LaCeRu2Sn2 (Cm) | r²SCAN | absorption of a small sphere in water (400 to 700 nm) 14 μm²/μm³ | absorption of a small sphere in water (700 to 1350 nm) 4.8 μm²/μm³
monoclinic InTeBr (P2_1/c), T/K = 300 | r2SCAN+rVV10 | frequency below which heat is carried in 100 nm grains (50%) 26 cm-1 | frequency below which heat is carried in 100 nm grains (90%) 69 cm-1
monoclinic NbP2 (C2/m), biaxially strained by -1% in the (001) plane | HSE06 | volume 15.5 Å³/atom
orthorhombic ZnLuCsSe3(130) surface (Cmcm) | r2SCAN+rVV10 | surface energy 0.44 J/m2
monoclinic Al3In2P5(100) surface (C2), film thickness 4.4 Å | HSE06 | surface electron affinity 3.86 eV
KDyS2 (10-14)/BaPbO3 (121) junction | r2SCAN+rVV10 | work of separation 1.09 J/m² | shortest distance across 1.63 Å
orthorhombic Al2FeMn (Pmmm) | r²SCAN | interband ε2 (3 eV) 17 | interband ε2 (5 eV) 9.9
monoclinic LaB3O6 (C2) | r²SCAN | density 4.35 g/cm³ | energy above competing phases 59 meV/atom | cohesive energy 6.88 eV/atom; vs measured: LaB3O6 (monoclinic, C2/c): density = 4.18 g/cm³ (single crystal)
orthorhombic MnZnCdTe3 (Imm2) | r2SCAN with spin–orbit coupling | magnetic anisotropy constant 0.014 MJ/m³ | magnetic anisotropy energy 0.016 meV per magnetic atom
tetragonal CuZr4Ge(110) surface (P4/mcc) | r²SCAN | surface energy 1.98 J/m2
tetragonal BeB12H12 (I4/mcm) | r²SCAN | formation energy -0.21 eV/atom
glassy As31S27Se31Si11 | r2SCAN with HSE06's shift (remark: a learned potential made the glass) | refractive index at 1550 nm 2.459
monoclinic Ag2Ca2SiO5 (C2) | r²SCAN | volume 15.4 Å³/atom
Na3TiF6 (P21/c) | HSE06 | calculated band gap 3.36 eV
rhombohedral alite (Ca3SiO5), biaxially strained by -2.4% in the (10-10) plane | HSE06 | calculated smallest direct gap 4.781 eV
Rb3In2I5 (C2/m) | r2SCAN+rVV10 | volume 45.5 Å³/atom
Hf3Al3C5 (P63/mmc), neutral Hf vacancy, site 4f at 1/3 2/3 0.59, Hf-rich | r²SCAN | formation energy 5.82 eV
monoclinic CaSr6Ba (C2/m) | r²SCAN | calculated band gap 0.00 eV
Sr2YSbO6 (P21/c) | r²SCAN | mean electron effective mass 0.46 m_e
Pd8Ge2Te (C2/m) | r²SCAN | colour CIELAB (L*) 78 | colour CIELAB (a*) 2 | colour CIELAB (b*) 5 | colour CIELAB (C*) 6
orthorhombic MnCu2GeSe4(110) surface (Pmn2_1), MnSe termination above CuSe, from the bulk band edges | r²SCAN | surface ionization energy 5.06 eV
monoclinic TaHf2MnN5 (C2) | r²SCAN | formation energy -1.43 eV/atom
tetragonal Ni9Ge2Si (P4/mmm) | r²SCAN | interband ε2 (3 eV) 9.3 | interband ε2 (5 eV) 8.1
monoclinic Sn2CdBeSbAs3 (Cm) | r2SCAN+rVV10 | calculated band gap 0.00 eV